First-principles data

Q: What does r²SCAN shifted to the HSE06 gap give for orthorhombic LiPa2TaO8 (Cmmm, #65)?
A: The refractive index at 589 nm (along a) is 2.01, the refractive index at 589 nm (along b) is 2.18 and the refractive index at 589 nm (along c) is 2.20.